Calculated properties

Formula, Symmetry, Case, Functional, Remark, Result
pyrochlore lutetium pyrogermanate, No. 227, electron carriers, HSE06 + spin-orbit coupling, -, Seebeck coefficient at 300 K and a carrier concentration of 1e+18 cm⁻³ -350 μV K⁻¹; Seebeck coefficient at 300 K and a carrier concentration of 1e+19 cm⁻³ -165 μV K⁻¹; Seebeck coefficient at 300 K and a carrier concentration of 1e+20 cm⁻³ -46 μV K⁻¹
MgZnSe2, P-4m2, "Li on Zn's site, in the growth that favours it most", r²SCAN+rVV10 with HSE06 band edges, further charges may be stable, formation energy E_f of the defect with charge +1 for a Fermi level at the top of the valence band 1.14 eV; formation energy E_f of the defect with charge 0 for a Fermi level at the top of the valence band 1.06 eV; formation energy E_f of the defect with charge -1 for a Fermi level at the top of the valence band 1.59 eV